1. C-type yttria, vacancy-zirconium pair (VO–ZrY): PBE0 (3+/2+) thermodynamic transition level above the valence band edge 3.24 eV, (2+/+) thermodynamic transition level above the valence band edge 4.13 eV, (+/0) thermodynamic transition level above the valence band edge 5.35 eV, (0/−) thermodynamic transition level above the valence band edge 5.68 eV, (−/2−) thermodynamic transition level above the valence band edge 5.97 eV
2. chalcopyrite AlAs2Ga (I-42d), silicon substitutional on gallium (SiGa): r2SCAN with HSE06 band edges (remark: further charges may be stable) (+/−) thermodynamic transition level above the valence band edge 1.92 eV, (+/−) thermodynamic transition level below the conduction band edge 0.16 eV
3. Bi6CaO20V4 (P-1), lead substitutional on bismuth (Pb_Bi), site 2i at 0.2 0.71 0.67: r2SCAN with HSE06 band edges (+/−) thermodynamic transition level above the valence band edge 0.98 eV, (+/−) thermodynamic transition level below the conduction band edge 3.00 eV
4. B2MgO5Sr (P2_1/c), terbium substitutional on strontium (TbSr): DFT-HSE06 (remark: 4f levels left out) (+/−) thermodynamic transition level above the valence band edge 5.42 eV, (+/−) thermodynamic transition level below the conduction band edge 1.20 eV
5. In2O5Sr2 (C2/m), chlorine substitutional on oxygen (ClO), site 2a at 0 0 0: DFT-HSE06 (+/0) thermodynamic transition level above the valence band edge 3.01 eV, (+/0) thermodynamic transition level below the conduction band edge 0.02 eV
6. Mg2N3Ta (C2/m), hydrogen interstitial defect (H_i): DFT-HSE06 (+/0) thermodynamic transition level above the valence band edge 2.13 eV, (+/0) thermodynamic transition level below the conduction band edge 0.00 eV
7. melt-quenched amorphous GeO (atomic ratio Ge:O = 33.3:66.7), phosphorus substitutional on oxygen (PO), mean over sites: DFT-r2SCAN (remark: the same calculation in HSE06 failed its lab check; a learned potential made the glass) (+/0) thermodynamic transition level above the valence band edge 2.44 eV, (0/−) thermodynamic transition level above the valence band edge 2.95 eV, (+/−) thermodynamic transition level above the valence band edge 2.70 eV
8. Ge(TeO3)2 (P21/c), interstitial H: DD-RSH-CAM (+/0) thermodynamic transition level above the valence band edge 4.46 eV, (+/0) thermodynamic transition level below the conduction band edge 2.36 eV, (0/−) thermodynamic transition level above the valence band edge 5.24 eV, (0/−) thermodynamic transition level below the conduction band edge 1.58 eV
9. amorphous La2Si2O7, Sr on La's site, mean over sites: DFT-r2SCAN (remark: the same calculation in HSE06 failed its lab check; a learned potential made the glass) (0/−) thermodynamic transition level above the valence band edge 0.42 eV
10. scheelite LuNbO4 (I41/a), Mn on Nb's site: r2SCAN with HSE06 band edges (remark: further charges may be stable) (2+/+) thermodynamic transition level above the valence band edge 0.74 eV, (2+/+) thermodynamic transition level below the conduction band edge 4.61 eV, (+/0) thermodynamic transition level above the valence band edge 1.26 eV, (+/0) thermodynamic transition level below the conduction band edge 4.09 eV, (0/−) thermodynamic transition level above the valence band edge 2.71 eV, (0/−) thermodynamic transition level below the conduction band edge 2.64 eV
11. AsGa4Sb3 (I-42m), missing arsenic atom (VAs): r2SCAN+rVV10 with HSE06 band edges (+/−) thermodynamic transition level above the valence band edge 0.28 eV, (+/−) thermodynamic transition level below the conduction band edge 0.59 eV, (−/3−) thermodynamic transition level above the valence band edge 0.84 eV, (−/3−) thermodynamic transition level below the conduction band edge 0.04 eV
12. hafnium disulfide (R-3m), tantalum substitutional on hafnium (TaHf): DFT-HSE06 (remark: further charges may be stable) (+/0) thermodynamic transition level above the valence band edge 1.32 eV, (+/0) thermodynamic transition level below the conduction band edge 0.49 eV
13. InSiP3 (Pnma), Se on P's site, site 4c at 0.13 0.25 0.1: r2SCAN with HSE06 band edges (+/0) thermodynamic transition level above the valence band edge 0.49 eV, (+/0) thermodynamic transition level below the conduction band edge 0.01 eV
14. hafnium tungstate (P2_13), fluorine substitutional on oxygen (FO), site 4a at 0.48 0.48 0.48: DFT-HSE06 (remark: further charges may be stable) (+/0) thermodynamic transition level above the valence band edge 4.01 eV, (+/0) thermodynamic transition level below the conduction band edge 1.43 eV, (0/−) thermodynamic transition level above the valence band edge 4.75 eV, (0/−) thermodynamic transition level below the conduction band edge 0.69 eV
15. wolframite-type magnesium molybdate, niobium substitutional on molybdenum (NbMo): DFT-HSE06 (0/−) thermodynamic transition level above the valence band edge 1.08 eV, (0/−) thermodynamic transition level below the conduction band edge 2.86 eV
16. PdSeO3 (C2/m), C on O's site, site 4i at 0.11 0 0.87: DFT-HSE06 (+/0) thermodynamic transition level above the valence band edge 0.03 eV, (+/0) thermodynamic transition level below the conduction band edge 2.16 eV, (0/−) thermodynamic transition level above the valence band edge 1.75 eV, (0/−) thermodynamic transition level below the conduction band edge 0.44 eV
17. MgSe2Zn (Pmc2_1), hydrogen interstitial defect (H_i): r2SCAN+rVV10 with HSE06 band edges (+/−) thermodynamic transition level above the valence band edge 1.73 eV, (+/−) thermodynamic transition level below the conduction band edge 1.27 eV
18. CaMg2As2 (P-3m1), Se on As's site: DFT-HSE06 (+/0) thermodynamic transition level above the valence band edge 1.88 eV, (+/0) thermodynamic transition level below the conduction band edge 0.03 eV
19. Ba2C6MgN6O6 (R-3), oxygen on the nitrogen site (ON): DFT-HSE06 (remark: further charges may be stable) (+/−) thermodynamic transition level above the valence band edge 4.32 eV, (+/−) thermodynamic transition level below the conduction band edge 1.38 eV
20. Sr2SnS4 (Ama2), Sn on S's site, site 8c at 0.05 0.27 0.16: DD-RSH-CAM (remark: further charges may be stable) (4+/3+) thermodynamic transition level above the valence band edge 0.28 eV, (4+/3+) thermodynamic transition level below the conduction band edge 4.03 eV, (3+/2+) thermodynamic transition level above the valence band edge 1.03 eV, (3+/2+) thermodynamic transition level below the conduction band edge 3.29 eV, (2+/0) thermodynamic transition level above the valence band edge 2.70 eV, (2+/0) thermodynamic transition level below the conduction band edge 1.61 eV
21. rhombohedral dysprosium oxyfluoride, carbon substitutional on oxygen (CO): r2SCAN with HSE06 band edges (remark: further charges may be stable; 4f levels left out) (4+/2+) thermodynamic transition level above the valence band edge 2.64 eV, (4+/2+) thermodynamic transition level below the conduction band edge 4.02 eV, (2+/+) thermodynamic transition level above the valence band edge 3.21 eV, (2+/+) thermodynamic transition level below the conduction band edge 3.45 eV, (+/0) thermodynamic transition level above the valence band edge 3.23 eV, (+/0) thermodynamic transition level below the conduction band edge 3.43 eV
22. o-hafnia (Pca2_1), boron substitutional on hafnium (BHf): DFT-HSE06 (remark: further charges may be stable) (3+/+) thermodynamic transition level above the valence band edge 0.77 eV, (3+/+) thermodynamic transition level below the conduction band edge 5.31 eV, (+/−) thermodynamic transition level above the valence band edge 1.22 eV, (+/−) thermodynamic transition level below the conduction band edge 4.86 eV
23. CdSe2Zn (P3m1), lithium substitutional on cadmium (LiCd): DFT-HSE06 (0/−) thermodynamic transition level above the valence band edge 0.11 eV, (0/−) thermodynamic transition level below the conduction band edge 1.65 eV
24. amorphous InGaZnO4, Te on Ga's site, mean over sites: DFT-HSE06 (remark: this method failed its lab check; a learned potential made the glass) (3+/2+) thermodynamic transition level above the valence band edge 1.92 eV, (3+/2+) thermodynamic transition level below the conduction band edge 0.77 eV, (2+/+) thermodynamic transition level above the valence band edge 1.04 eV, (2+/+) thermodynamic transition level below the conduction band edge 1.65 eV, (3+/+) thermodynamic transition level above the valence band edge 1.48 eV, (3+/+) thermodynamic transition level below the conduction band edge 1.21 eV